Computed values

Pt3Ta (Pmmn) by DFT (r2SCAN) → electron–phonon coupling constant λ 0.44, relative contribution of the three lowest phonon branches to λ 23 %, Tc 0.49 K, anisotropic superconducting transition temperature 0.66 K, McMillan superconducting critical temperature 0.56 K, Tc^AD 0.57 K
W3Ta (Immm) by PBEsol + SOC → electron–phonon coupling constant λ 0.17, relative contribution of the three lowest phonon branches to λ 27 %, Tc 0.00 K, anisotropic superconducting transition temperature 0.00 K, phonon-enhanced Sommerfeld coefficient 4.3 mJ/(K² mol of formula units), total density of states at EF (spin up + spin down) 0.39 per eV per atom
La3NiPd2Sn3 (P-62m) by DFT (r2SCAN) → electron–phonon coupling constant λ 0.13, relative contribution of the three lowest phonon branches to λ 23 %, Tc 0.00 K, anisotropic superconducting transition temperature 0.00 K, phonon-enhanced Sommerfeld coefficient 5.3 mJ/(K² mol of formula units), total density of states at EF (spin up + spin down) 0.22 per eV per atom
TlPd5P (P4/mmm) by PBEsol + SOC → electron–phonon coupling constant λ 0.12, relative contribution of the three lowest phonon branches to λ 32 %, Tc 0.00 K, anisotropic superconducting transition temperature 0.00 K, phonon-enhanced Sommerfeld coefficient 2.6 mJ/(K² mol of formula units), total density of states at EF (spin up + spin down) 0.14 per eV per atom